First-principles data

- Ba3Al2Te6 (C2/c): r²SCAN+rVV10 conventional cell volume 1622 Å³, number of atoms in the cell 44
- orthorhombic La6Zn5 (Immm, no. 71): r²SCAN conventional cell volume (Z = 2) 619.1 Å³
- ScRhPtZn (F-43m): LAK cell volume 255.1 Å³, number of formula units Z 4, volume per atom 15.94 Å³
- orthorhombic SnGeSi2O8 (Cmm2, no. 35): RPBE unit cell volume 234.6 Å³, number of atoms in the cell 24, volume per atom 9.774 Å³
- rock-salt tin telluride (Fm-3m, no. 225): DFT-LDA unit cell volume 243.3 Å³, number of formula units Z 4
- Y3Co2Zn4 (P-6): PET-OMat-S (machine-learned potential) unit-cell volume (Z = 1) 167.0 Å³
- Na2SnWO6 (R-3): PET-OMat-S+D3(BJ) (machine-learned potential) unit-cell volume (hexagonal axes) 358.6 Å³, number of atoms in the cell 30
- anti-K2NiF4-type Ca4Sb2O: r²SCAN+rVV10 cell volume 353.2 Å³, number of formula units Z 2, volume per atom 25.23 Å³
- orthorhombic YZrRu (Pnma, no. 62): GGA-PBEsol unit cell volume (Z = 4) 256.6 Å³
- tetragonal CrNi2Pd (P4/mmm, no. 123): r²SCAN unit cell volume 49.12 Å³, number of atoms in the cell 4
- monoclinic LiCo2O4 (C2/c, no. 15): r²SCAN+U cell volume V (Z = 4) 253.1 Å³
- tetragonal TaAg5Zn4 (P4/mmm, no. 123): r²SCAN unit cell volume (10 atoms) 158.9 Å³
- RbKIF2 (I4/mmm): r²SCAN cell volume (Z = 4) 512.4 Å³
- rhombohedral Mg4ZnS5 (R3m, no. 160): r²SCAN conventional cell volume (hexagonal axes, 30 atoms) 661.2 Å³
- monoclinic NiTeSe5 (P2_1, no. 4): r²SCAN+rVV10 unit cell volume 1735 Å³, number of formula units Z 10
- Ni7Pd5 (C2/m): r²SCAN unit-cell volume 303.6 Å³, number of atoms in the cell 24
- cubic Mg3ZnO4 (Pm-3m, no. 221): r²SCAN+rVV10 cell volume V 74.80 Å³, number of atoms in the cell 8
- Ba2TiSnO6 (Fm-3m): GGA-PBEsol volume of the conventional unit cell (Z = 4) 532.1 Å³, volume per atom 13.30 Å³
- monoclinic alumina (C2/m, no. 12): r²SCAN cell volume V 592.2 Å³, number of formula units Z 12
- Dy3Ni6Ga2 (Im-3m): r²SCAN unit-cell volume 685.1 Å³, number of formula units Z 4
- orthorhombic Li3AgS2 (Ibam, no. 72): HSE unit cell volume (24 atoms) 414.2 Å³
- orthorhombic Pd2ZrGe (Cmcm, no. 63): r²SCAN unit cell volume 267.0 Å³, number of atoms in the cell 16
- trigonal Au3Cu2 (P-3m1, no. 164): BEEF-vdW cell volume 87.78 Å³, number of formula units Z 1
- orthorhombic Rb2Na2Mg3CdBi4 (Fmm2, no. 42): PET-MAD-S 1.6 (machine-learned potential) unit cell volume (48 atoms) 1617 Å³